Na3TeF [Pm-3m], temperature: 900, bands: hse06, carriers: electrons, doping: 19 by AMSET without the carriers' screening of phonons (r2SCAN's bands fitted to HSE06's, without spin-orbit coupling) => n-type carrier mobility at 900 K computed with AMSET 12 cm²/(V s), AMSET electron mobility along the second-best axis at 900 K 12 cm²/(V s), fraction of electron scattering due to polar phonons in the pure crystal at 900 K 98 %, Fröhlich scattering rate for electrons in the pristine material at 900 K 487.4 per ps, AMSET-calculated mobility at 900 K for an electron concentration of 10¹⁹ cm⁻³ 11 cm²/(V s), σ (AMSET, ne = 10¹⁹ cm⁻³, T = 900 K) 18 S/cm